Simulation summary

monoclinic Ag2Al2SeS3 (C2) by DFT-r2SCAN => lowest q = 0 optical phonon frequency ν_opt (minus sign if imaginary) 29.91 cm-1
rhombohedral CsAgF2 (R-3m) by PET-MAD-S 1.6+D3(BJ) (machine-learned potential) => lowest q = 0 optical phonon frequency ν_opt (minus sign if imaginary) 66.81 cm-1